Computed values

compound & symmetry & functional & result \\
\hline
AsO$_6$Sb$_3$ & R-3m, No. 166 & GGA-PBE & unit cell volume (hexagonal axes) 1177 Å³; number of formula units Z 6 \\
BeSnN2 & Pna21 & r²SCAN & unit cell volume 175.0 Å³; number of formula units Z 4 \\
Ga2Al2As3Sb & R3m & r²SCAN & unit cell volume (hexagonal axes) 583.4 Å³; number of formula units Z 3 \\
BeO$_4$Se & I-4, No. 82 & HSE06 & unit cell volume 159.7 Å³; number of formula units Z 2; volume per atom 13.31 Å³ \\
Ti4Mo3Pt & Pmmm & MACE-MPA-0 (machine-learned potential) & unit cell volume (Z = 1) 125.9 Å³ \\
F$_6$K$_5$MnO$_5$TaZr & P4/nmm, No. 129 & r2SCAN+U+rVV10 & unit cell volume (Z = 2) 574.2 Å³ \\
WMoRuCo5 & C2 & PET-OMat-S (machine-learned potential) & unit cell volume 576.9 Å³; number of atoms in the cell 48; volume per atom 12.02 Å³ \\
BaP$_2$Ti & R-3m, No. 166 & SCAN+rVV10 & unit cell volume (hexagonal axes) 269.8 Å³; number of formula units Z 3 \\
Al$_2$B$_2$P$_3$Sb & R3m, No. 160 & LDA & unit cell volume (hexagonal axes, 24 atoms) 395.0 Å³; volume per atom 16.46 Å³ \\
AgCl$_6$LiMnPb & R3, No. 146 & BEEF-vdW & unit cell volume (hexagonal axes) 785.1 Å³; number of atoms in the cell 30; volume per atom 26.17 Å³ \\
NiV$_5$ & Cmmm, No. 65 & r²SCAN & unit cell volume (Z = 2) 153.7 Å³; volume per atom 12.81 Å³ \\
CoIrTa & C2/m, No. 12 & r²SCAN & unit cell volume (12 atoms) 175.2 Å³ \\
Nb$_5$Ta & Cmmm, No. 65 & mBEEF & unit cell volume (Z = 2) 210.0 Å³ \\
HgMg$_2$SSe$_2$ & Cmc2$_1$, No. 36 & r²SCAN & unit cell volume (24 atoms) 625.2 Å³; volume per atom 26.05 Å³ \\
Ge$_5$Si$_3$Sn$_2$ & C2, No. 5 & GFN1-xTB (tight binding) & unit cell volume 494.1 Å³; number of formula units Z 2; volume per atom 24.70 Å³ \\
As$_4$Ge$_5$P$_{25}$ & P1, No. 1 & r2SCAN+rVV10 & unit cell volume (34 atoms) 616.4 Å³; volume per atom 18.13 Å³ \\
face-centered cubic W & - & revTPSS & unit cell volume 64.42 Å³; number of atoms in the cell 4 \\
trigonal Se & P3$_2$21, No. 154 & HSE06 & unit cell volume (3 atoms) 99.48 Å³; volume per atom 33.16 Å³ \\
GeSb$_2$Te & R3m, No. 160 & r2SCAN+rVV10 & unit cell volume (hexagonal axes) 357.2 Å³; number of atoms in the cell 12 \\
TaW2 & I4/mmm & GGA-PBEsol & unit cell volume (Z = 2) 97.22 Å³; volume per atom 16.20 Å³ \\
Cu$_4$NaSb$_2$ & R-3m, No. 166 & r²SCAN & unit cell volume (hexagonal axes, Z = 3) 395.9 Å³ \\
Zr3Ru3Ge2Si & P-62m & r²SCAN & unit cell volume (Z = 1) 146.2 Å³ \\
LaO$_2$Rb & R-3m, No. 166 & r2SCANh & unit cell volume (hexagonal axes, 12 atoms) 236.2 Å³; volume per atom 19.68 Å³ \\
InTe$_3$Tl$_4$ & I4/mcm, No. 140 & r2SCAN+rVV10 & unit cell volume 999.7 Å³; number of atoms in the cell 32 \\